Simulation summary

Crystal & Space group & Method & Remark & Maximum phonon frequency at Γ (simulation cell) [cm⁻¹] \\
\hline
AgGaTe$_2$ & P1 & PBEsol & doubtful: differences from other cells or methods may come from unequal k-meshes, smearings or other settings & 235.2 \\